First-principles data

In2Zn2SrBa (space group P-3m1) by r²SCAN → ε_2 at 3 eV excluding the intraband (Drude) term 11, ε_2 at 5 eV excluding the intraband (Drude) term 3.8
Rh5SrAs2 (space group Immm) by r²SCAN → ε_2 at 0.5 eV excluding the intraband (Drude) term 53, ε_2 at 0.75 eV excluding the intraband (Drude) term 51, ε_2 at 1 eV excluding the intraband (Drude) term 46, ε_2 at 1.25 eV excluding the intraband (Drude) term 32, ε_2 at 1.5 eV excluding the intraband (Drude) term 30, ε_2 at 2 eV excluding the intraband (Drude) term 21
Pd6MgP (space group R-3) by r²SCAN → ε_2 at 3 eV excluding the intraband (Drude) term 9.9, ε_2 at 5 eV excluding the intraband (Drude) term 5.4
GaV3Nb2 (space group R-3m) by r²SCAN → ε_2 at 3 eV excluding the intraband (Drude) term 18, ε_2 at 5 eV excluding the intraband (Drude) term 12
ScRb2Se3 (space group Cmcm) by r2SCAN+rVV10 → ε_2 at 3 eV excluding the intraband (Drude) term 1.0, ε_2 at 5 eV excluding the intraband (Drude) term 4.4
Al3Pt5La2 (space group Ibam) by r²SCAN → ε_2 at 0.5 eV excluding the intraband (Drude) term 91, ε_2 at 0.75 eV excluding the intraband (Drude) term 59, ε_2 at 1 eV excluding the intraband (Drude) term 42, ε_2 at 1.25 eV excluding the intraband (Drude) term 29, ε_2 at 1.5 eV excluding the intraband (Drude) term 23, ε_2 at 2 eV excluding the intraband (Drude) term 14
GaRh2Sc3 (space group P4/mmm) by r²SCAN → ε_2 at 0.5 eV excluding the intraband (Drude) term 42, ε_2 at 0.75 eV excluding the intraband (Drude) term 34, ε_2 at 1 eV excluding the intraband (Drude) term 37, ε_2 at 1.25 eV excluding the intraband (Drude) term 30, ε_2 at 1.5 eV excluding the intraband (Drude) term 23, ε_2 at 2 eV excluding the intraband (Drude) term 14
Ga2PdMg4 (space group Cmmm) by r²SCAN → ε_2 at 0.5 eV excluding the intraband (Drude) term 37, ε_2 at 0.75 eV excluding the intraband (Drude) term 35, ε_2 at 1 eV excluding the intraband (Drude) term 40, ε_2 at 1.25 eV excluding the intraband (Drude) term 42, ε_2 at 1.5 eV excluding the intraband (Drude) term 33, ε_2 at 2 eV excluding the intraband (Drude) term 17
SnRu4Sc3 (space group R-3m) by r²SCAN → ε_2 at 3 eV excluding the intraband (Drude) term 15, ε_2 at 5 eV excluding the intraband (Drude) term 14
Y3Zn2Al (space group P-3m1) by r²SCAN → ε_2 at 3 eV excluding the intraband (Drude) term 15, ε_2 at 5 eV excluding the intraband (Drude) term 4.4
LaAg3Al (space group I4mm) by r²SCAN → ε_2 at 0.5 eV excluding the intraband (Drude) term 90, ε_2 at 0.75 eV excluding the intraband (Drude) term 59, ε_2 at 1 eV excluding the intraband (Drude) term 33, ε_2 at 1.25 eV excluding the intraband (Drude) term 30, ε_2 at 1.5 eV excluding the intraband (Drude) term 12, ε_2 at 2 eV excluding the intraband (Drude) term 12
AlPuSiH (space group P-6m2) by r²SCAN → ε_2 at 0.5 eV excluding the intraband (Drude) term 29, ε_2 at 0.75 eV excluding the intraband (Drude) term 24, ε_2 at 1 eV excluding the intraband (Drude) term 27, ε_2 at 1.25 eV excluding the intraband (Drude) term 23, ε_2 at 1.5 eV excluding the intraband (Drude) term 19, ε_2 at 2 eV excluding the intraband (Drude) term 15
ZnIr4Y2Si3 (space group P-4m2) by r²SCAN → ε_2 at 3 eV excluding the intraband (Drude) term 11, ε_2 at 5 eV excluding the intraband (Drude) term 7.3
AlZnNiCo (space group P4mm) by r²SCAN → ε_2 at 3 eV excluding the intraband (Drude) term 8.8, ε_2 at 5 eV excluding the intraband (Drude) term 12
Au3Sb2 (space group P-3m1) by r²SCAN → ε_2 at 3 eV excluding the intraband (Drude) term 9.2, ε_2 at 5 eV excluding the intraband (Drude) term 4.1
Ru3Er2Si5 (space group Ibam) by r²SCAN → ε_2 at 0.5 eV excluding the intraband (Drude) term 32, ε_2 at 0.75 eV excluding the intraband (Drude) term 28, ε_2 at 1 eV excluding the intraband (Drude) term 26, ε_2 at 1.25 eV excluding the intraband (Drude) term 19, ε_2 at 1.5 eV excluding the intraband (Drude) term 16, ε_2 at 2 eV excluding the intraband (Drude) term 15
In2Pd4LaCa (space group P-6m2) by r²SCAN → ε_2 at 0.5 eV excluding the intraband (Drude) term 85, ε_2 at 0.75 eV excluding the intraband (Drude) term 35, ε_2 at 1 eV excluding the intraband (Drude) term 17, ε_2 at 1.25 eV excluding the intraband (Drude) term 12, ε_2 at 1.5 eV excluding the intraband (Drude) term 12, ε_2 at 2 eV excluding the intraband (Drude) term 8.0
Sr5Nb5O17 (space group Pnnm) by r²SCAN → ε_2 at 0.5 eV excluding the intraband (Drude) term 18, ε_2 at 0.75 eV excluding the intraband (Drude) term 4.1, ε_2 at 1 eV excluding the intraband (Drude) term 0.34, ε_2 at 1.25 eV excluding the intraband (Drude) term 0.15, ε_2 at 1.5 eV excluding the intraband (Drude) term 0.09, ε_2 at 2 eV excluding the intraband (Drude) term 0.04
Mg2Al3 (space group R-3m) by r²SCAN → ε_2 at 3 eV excluding the intraband (Drude) term 4.5, ε_2 at 5 eV excluding the intraband (Drude) term 0.97
ZnAu9Ag2 (space group P4/mmm) by r²SCAN → ε_2 at 3 eV excluding the intraband (Drude) term 8.1, ε_2 at 5 eV excluding the intraband (Drude) term 4.4
CuPdBaGe2 (space group I-4m2) by r²SCAN → ε_2 at 0.5 eV excluding the intraband (Drude) term 22, ε_2 at 0.75 eV excluding the intraband (Drude) term 15, ε_2 at 1 eV excluding the intraband (Drude) term 15, ε_2 at 1.25 eV excluding the intraband (Drude) term 11, ε_2 at 1.5 eV excluding the intraband (Drude) term 12, ε_2 at 2 eV excluding the intraband (Drude) term 14
Na3Tl2NbSe6 (space group C2/m) by r2SCAN+rVV10 → ε_2 at 0.5 eV excluding the intraband (Drude) term 68, ε_2 at 0.75 eV excluding the intraband (Drude) term 11, ε_2 at 1 eV excluding the intraband (Drude) term 5.7, ε_2 at 1.25 eV excluding the intraband (Drude) term 6.2, ε_2 at 1.5 eV excluding the intraband (Drude) term 5.3, ε_2 at 2 eV excluding the intraband (Drude) term 5.5
CuPdBaSi2 (space group I-4m2) by r²SCAN → ε_2 at 0.5 eV excluding the intraband (Drude) term 42, ε_2 at 0.75 eV excluding the intraband (Drude) term 21, ε_2 at 1 eV excluding the intraband (Drude) term 16, ε_2 at 1.25 eV excluding the intraband (Drude) term 14, ε_2 at 1.5 eV excluding the intraband (Drude) term 14, ε_2 at 2 eV excluding the intraband (Drude) term 9.0
Bi2Ge3S6 (space group R3m) by r2SCAN+rVV10 → ε_2 at 3 eV excluding the intraband (Drude) term 20, ε_2 at 5 eV excluding the intraband (Drude) term 7.8
In2CaSb (space group I-4m2) by r2SCAN+rVV10 → ε_2 at 3 eV excluding the intraband (Drude) term 13, ε_2 at 5 eV excluding the intraband (Drude) term 4.8
AgPt3Ni2 (space group P-3m1) by r²SCAN → ε_2 at 0.5 eV excluding the intraband (Drude) term 70, ε_2 at 0.75 eV excluding the intraband (Drude) term 48, ε_2 at 1 eV excluding the intraband (Drude) term 36, ε_2 at 1.25 eV excluding the intraband (Drude) term 32, ε_2 at 1.5 eV excluding the intraband (Drude) term 28, ε_2 at 2 eV excluding the intraband (Drude) term 17
Sn3InIr4La2 (space group P-4m2) by r²SCAN → ε_2 at 0.5 eV excluding the intraband (Drude) term 37, ε_2 at 0.75 eV excluding the intraband (Drude) term 42, ε_2 at 1 eV excluding the intraband (Drude) term 30, ε_2 at 1.25 eV excluding the intraband (Drude) term 26, ε_2 at 1.5 eV excluding the intraband (Drude) term 20, ε_2 at 2 eV excluding the intraband (Drude) term 17
CuPt3Y2Si4 (space group P-4m2) by r²SCAN → ε_2 at 3 eV excluding the intraband (Drude) term 10, ε_2 at 5 eV excluding the intraband (Drude) term 8.3
AgSr2Si2 (space group C2/m) by r²SCAN → ε_2 at 3 eV excluding the intraband (Drude) term 12, ε_2 at 5 eV excluding the intraband (Drude) term 6.1
ScRuGa (space group P-62m) by r²SCAN → ε_2 at 0.5 eV excluding the intraband (Drude) term 29, ε_2 at 0.75 eV excluding the intraband (Drude) term 20, ε_2 at 1 eV excluding the intraband (Drude) term 25, ε_2 at 1.25 eV excluding the intraband (Drude) term 27, ε_2 at 1.5 eV excluding the intraband (Drude) term 24, ε_2 at 2 eV excluding the intraband (Drude) term 24
Ca2Ir2Si2B (space group C2/m) by r²SCAN → ε_2 at 0.5 eV excluding the intraband (Drude) term 21, ε_2 at 0.75 eV excluding the intraband (Drude) term 23, ε_2 at 1 eV excluding the intraband (Drude) term 22, ε_2 at 1.25 eV excluding the intraband (Drude) term 16, ε_2 at 1.5 eV excluding the intraband (Drude) term 15, ε_2 at 2 eV excluding the intraband (Drude) term 11
InAg3 (space group I4/mmm) by r²SCAN → ε_2 at 3 eV excluding the intraband (Drude) term 5.6, ε_2 at 5 eV excluding the intraband (Drude) term 3.6